* lithium hexafluoroniobate (LiNbF6) [R-3]: r2SCAN C_V,m at 50 K 38.4 J/(mol K), C_V,m at 100 K 84.8 J/(mol K), C_V,m at 200 K 136.8 J/(mol K), C_V,m at 298 K 162.4 J/(mol K), C_V,m at 600 K 188.0 J/(mol K), C_V,m at 1000 K 195.2 J/(mol K)
* Rb2TaPo3O12 [R-3m]: r2SCAN E_hull 65 meV/atom, cohesive energy (E_coh) 4.21 eV atom⁻¹, total density of states (TDOS) at E_F 0.18 per eV per atom, γ_band 7.4 mJ/(mol K²), density ρ 6.32 g/cm³, E_form (SOC) -1.306 eV atom⁻¹
* Mn3Co4Al [I4/mmm]: r²SCAN, harmonic entropy of lattice vibrations at 298 K at the r2SCAN level 187.2 J/(mol K), highest Γ-point phonon frequency without LO-TO splitting (r2SCAN) 355 cm⁻¹, r²SCAN minimum phonon frequency (negative if imaginary, otherwise set to 0) 0 cm⁻¹, r2SCAN-calculated lowest optical vibrational frequency at Γ (minus sign for imaginary modes) 210 cm⁻¹, r²SCAN mean phonon frequency 244 cm⁻¹, phonon zero-point energy computed with the r2SCAN functional 45.4 meV/atom
* Zr2MoCN [C2]: PBEsol+DMFT Sommerfeld parameter γ 4.320 mJ/(mol K²)
* AcPt2Pb [Pmma]: r2SCAN E_hull 0.0 meV/atom, cohesive energy (E_coh) 5.32 eV atom⁻¹, total density of states (TDOS) at E_F 0.35 per eV per atom, γ_band 3.28 mJ/(mol K²), density ρ 13.89 g/cm³, E_form (SOC) -0.855 eV atom⁻¹
* Pt7Ni [Fm-3m], uniaxially strained by -3% along [111]: PBEsol+DMFT Sommerfeld parameter γ 35.672 mJ/(mol K²)
* La5Ge5Si2 [C2/m]: r2SCAN E_hull 39 meV/atom, cohesive energy (E_coh) 4.86 eV atom⁻¹, total density of states (TDOS) at E_F 0.44 per eV per atom, γ_band 12.5 mJ/(mol K²), density ρ 6.15 g/cm³
* TiSn3O8 [Immm]: r2SCAN equilibrium volume at 300 K 11.78 A^3/atom, theoretical density at a temperature of 300 K 6.25 g/cm³, B_static 210 GPa, B(0 K) 204 GPa, B(300 K) 202 GPa, heat capacity at constant pressure (T = 300 K) 224 J/(mol K)
* CaPdGe [P-62m]: r2SCAN E_hull 121 meV/atom, cohesive energy (E_coh) 4.07 eV atom⁻¹, total density of states (TDOS) at E_F 0.39 per eV per atom, γ_band 2.76 mJ/(mol K²), density ρ 6.19 g/cm³
* TiAg2Au [I4/mmm]: PBEsol+DMFT Sommerfeld parameter γ 15.924 mJ/(mol K²)
* Sr2Au3Bi [Fmmm]: r2SCAN E_hull 34 meV/atom, cohesive energy (E_coh) 3.48 eV atom⁻¹, total density of states (TDOS) at E_F 0.30 per eV per atom, γ_band 4.26 mJ/(mol K²), density ρ 9.72 g/cm³, E_form (SOC) -0.772 eV atom⁻¹
* KAgCmTe3 [Cmcm]: r²SCAN+rVV10 E_hull 68 meV/atom, cohesive energy (E_coh) 3.63 eV atom⁻¹, total density of states (TDOS) at E_F 0.57 per eV per atom, γ_band 1.62 ×10⁻⁴ k_B/K per atom, density ρ 6.64 g/cm³, total magnetic moment 0.00 μB per formula unit
* Mo2VS4Se2 [P3m1]: PBEsol+DMFT Sommerfeld parameter γ 13.581 mJ/(mol K²)
* SrCa5Se6 [C2/m]: r²SCAN+rVV10 S_vib at 50 K 40 J/(mol K), S_vib at 100 K 144 J/(mol K), S_vib at 200 K 313 J/(mol K), S_vib at 298 K 425 J/(mol K), S_vib at 600 K 629 J/(mol K), S_vib at 1000 K 780 J/(mol K)
* Zr3Cu4Al2 [C2/m]: r2SCAN E_hull 79 meV/atom, cohesive energy (E_coh) 4.72 eV atom⁻¹, total density of states (TDOS) at E_F 0.70 per eV per atom, γ_band 14.85 mJ/(mol K²), density ρ 6.53 g/cm³
* Na2CrTi2Se6 [P-1]: r2SCAN C_V,m at 50 K 81 J/(mol K), C_V,m at 100 K 180 J/(mol K), C_V,m at 200 K 244 J/(mol K), C_V,m at 298 K 260 J/(mol K), C_V,m at 600 K 271 J/(mol K), C_V,m at 1000 K 273 J/(mol K)
* Sc2IrAg [Fm-3m]: PBEsol min. optical phonon freq. at Γ (imag. as negative) 90.99 cm⁻¹, isotropically averaged linear thermal expansion coefficient (TEC) at 300 K 10.88 ppm/°C, average Grüneisen parameter at 300 K 1.926, molar heat capacity at constant pressure and 300 K 98.20 J/(mol K), entropy S at T = 298.15 K 149.32 J/(mol K)
* MgZr3Ir2NiGa2 [Amm2]: PBEsol+DMFT Sommerfeld parameter γ 14.418 mJ/(mol K²)
* MgHgSi2As4 [I-4], temperature: 300: self-consistent phonons (a learned potential corrected by r²SCAN+rVV10, on DFT's structure as the potential relaxed it when warm) vibrational free energy F_vib at T = 300 K (SCPH, r²SCAN-corrected ML potential) -14.4 meV/atom, vibrational entropy at 300 K from SCPH with an r2SCAN-corrected machine-learning potential 257.6 J/(mol K), SCPH stabilisation temperature with a machine-learned force field corrected to the r2SCAN level 0.0 K, anharmonicity measure σ^A at 300 K without zero-point motion (SCPH, r2SCAN-corrected potential) 0.21
* SiSnO4 [P21/c]: PET-OMAD-S (machine-learned potential) min. optical phonon freq. at Γ (imag. as negative) 136.6 cm⁻¹, isotropically averaged linear thermal expansion coefficient (TEC) at 300 K 5.573 ppm/°C, average Grüneisen parameter at 300 K 1.242, molar heat capacity at constant pressure and 300 K 102.00 J/(mol K), entropy S at T = 298.15 K 83.16 J/(mol K)
* L12 VRh3: PBEsol min. optical phonon freq. at Γ (imag. as negative) 135.4 cm⁻¹, isotropically averaged linear thermal expansion coefficient (TEC) at 300 K 8.202 ppm/°C, average Grüneisen parameter at 300 K 2.377, molar heat capacity at constant pressure and 300 K 96.64 J/(mol K), entropy S at T = 298.15 K 119.40 J/(mol K)
* Hf3NbCN3 [Pmm2]: PBEsol+DMFT Sommerfeld parameter γ 5.712 mJ/(mol K²)
* Ti2ZnN [P63/mmc]: r2SCAN E_hull 39 meV/atom, cohesive energy (E_coh) 5.05 eV atom⁻¹, total density of states (TDOS) at E_F 0.47 per eV per atom, γ_band 4.44 mJ/(mol K²), density ρ 5.59 g/cm³
* La2NSeF [C2/m]: r2SCAN S_vib at 50 K 18.5 J/(mol K), S_vib at 100 K 54.5 J/(mol K), S_vib at 200 K 114.0 J/(mol K), S_vib at 298 K 156.5 J/(mol K), S_vib at 600 K 239.0 J/(mol K), S_vib at 1000 K 301.5 J/(mol K)
* TiFe5Co6 [Cmmm]: r2SCAN E_hull 20 meV/atom, cohesive energy (E_coh) 4.93 eV atom⁻¹, total density of states (TDOS) at E_F 0.42 per eV per atom, γ_band 11.9 mJ/(mol K²), density ρ 8.02 g/cm³
* Ca4MgZn [F-43m]: r2SCAN E_hull 0.0 meV/atom, cohesive energy (E_coh) 2.04 eV atom⁻¹, total density of states (TDOS) at E_F 0.81 per eV per atom, γ_band 11.40 mJ/(mol K²), density ρ 2.08 g/cm³
* Y3NbCo8 [R3m]: r2SCAN E_hull 116 meV/atom, cohesive energy (E_coh) 4.74 eV atom⁻¹, total density of states (TDOS) at E_F 0.84 per eV per atom, γ_band 23.9 mJ/(mol K²), density ρ 7.83 g/cm³
* BaCd2O3 [Pmmn]: r²SCAN+rVV10, harmonic high-to-low edge ratio of the lowest-lying vibrational band gap at the r2SCAN level (1 if no gap opens) 1.06, phonon zero-point energy computed with the r2SCAN functional 41.6 meV/atom, entropy of lattice vibrations at 298 K at the r2SCAN level 181.2 J/(mol K)
* α-silver antimony sulfide (AgSbS2) [C2/c]: r2SCAN S_vib at 50 K 32.8 J/(mol K), S_vib at 100 K 68.8 J/(mol K), S_vib at 200 K 122.0 J/(mol K), S_vib at 298 K 158.4 J/(mol K), S_vib at 600 K 225.6 J/(mol K), S_vib at 1000 K 276.0 J/(mol K); vs measured: AgSbS2 (phase not stated): standard entropy 175.1 J/(mol K) (298 K, EMF)
* Hf3Rh4 [R-3]: r2SCAN E_hull 11 meV/atom, cohesive energy (E_coh) 6.77 eV atom⁻¹, total density of states (TDOS) at E_F 0.59 per eV per atom, γ_band 9.66 mJ/(mol K²), density ρ 13.51 g/cm³, E_form (SOC) -0.941 eV atom⁻¹
* defect chalcopyrite manganese gallium selenide (MnGa2Se4): r2SCAN S_vib at 50 K 35.0 J/(mol K), S_vib at 100 K 94.5 J/(mol K), S_vib at 200 K 189.0 J/(mol K), S_vib at 298 K 253.4 J/(mol K), S_vib at 600 K 371.7 J/(mol K), S_vib at 1000 K 459.9 J/(mol K)
* Zr2MoGe2 [P4/mbm]: PBEsol+DMFT Sommerfeld parameter γ 3.655 mJ/(mol K²)